Ba2SeO5 (I4mm)
functional: r²SCAN
band-gap shift per unit pressure: 7.4 meV/GPa
calculated ∂Eg/∂(ln V): -0.42 eV
calculated derivative of the smallest direct gap with respect to ln V: -0.42 eV
bulk modulus B: 57.2 GPa

LaAgGaAl2 (Imm2)
functional: r²SCAN
free-carrier plasma energy without interband screening: 4.03 eV
minimum principal-axis bare plasma energy ħω_p,min: 3.33 eV
lowest volume plasmon energy Ep: 13.23 eV
solar absorptance at zero transmittance: 43 %
visible light transmittance of a 10 nm film: 20 %
spectral width of the hyperbolic regime: 0.00 eV

Sc3MgN (P21/m)
functional: r²SCAN
remark: metallic, and in good metals electrons carry most of the heat
Pugh's ratio B/G: 1.68
compressional wave velocity: 6.58 km/s
transverse sound velocity: 3.79 km/s
mean acoustic wave velocity: 4.21 km/s
Debye temperature θD: 469 K
lower limit of lattice thermal conductivity: 1.1 W m⁻¹ K⁻¹

K2B4O5(OH)4·H2O (P-1)
functional: r²SCAN
mean Bader atomic volume of potassium: 19.8 Å^3
mean Bader atomic volume of hydrogen: 1.8 Å^3
mean Bader atomic volume of boron: 1.4 Å^3
mean Bader atomic volume of oxygen: 16.5 Å^3

CuIn3As2Se2 (P-4m2)
functional: r²SCAN
cell parameter a: 4.246 Å
lattice parameter c: 11.78 Å
crystal density: 5.595 g/cm³
average nearest-neighbor distance: 2.559 Å

RbZn2(BO3)Cl2 (R32), Be on B's site
functional: r2SCAN with HSE06 band edges
remark: further charges may be stable
number of unpaired spins in charge state 0: 1
number of unpaired spins in charge state -1: 0.00

magnesium hexafluorogermanate (Fm-3m), with the lattice vectors of MgTiF6
functional: SOGGA
static k value: 5.2

Nb2OTe4Cl10 (P-1)
functional: HSE
calculated smallest direct band-gap energy Eg,dir: 1.61 eV

CaPtCu4 (P-6m2)
functional: HSE
remark: without LO-TO splitting
top zone-centre optical mode: 244 cm^-1

molybdenum, ε_biax = -0.8% in the (110) plane
functional: TASK
density of states N(E) averaged over approximately EF ± 0.2 eV: 0.553 states/eV per atom
average band velocity magnitude at EF: 8.799 10⁵ m/s

AuAlS2 (C2/c)
functional: r²SCAN
number of 5d electrons per gold atom in filled states: 9.6
mean energy of the filled gold 5d states measured from the valence band edge: -3.43 eV
number of 3p electrons per aluminum atom in filled states: 1.7
number of 3p electrons per sulfur atom in filled states: 4.7
mean energy of the filled sulfur 3p states measured from the valence band edge: -3.88 eV

KCuAl2Cl8 (R-3)
functional: r2SCAN+rVV10
convex hull distance ΔE_hull: 37 meV per atom
E_coh per atom: 3.65 eV/atom
crystal density: 2.54 g/cm³